* GeSSe, atomically thin sheet, -1.5% biaxial strain in its plane: MACE-MPA-0 (machine-learned potential) lowest optical phonon at the zone centre (negative if imaginary) 128.0 cm⁻¹
* NaCl (sodium chloride) (P63/mmc): PBE density 1.73 g/cm³, energy above competing phases 31 meV/atom, cohesive energy 3.07 eV/atom; vs measured: NaCl (Fm-3m): cohesive energy = 640 kJ/mol (enthalpy of atomization); NaCl (halite, Fm-3m): density = 2.2 g/cm³
* Pb3SnTe4 (R3m): PET-OMat-S (machine-learned potential) elastic constant C44 17.84 GPa, Poisson's ratio (Hill average) 0.302, longitudinal speed of sound in a polycrystal 2.547 km/s, transverse speed of sound in a polycrystal 1.355 km/s, elastic Debye temperature 137.4 K
* Cs2LiAlCl6 (Fm-3m): HSE06 net moment 0.00 μB/atom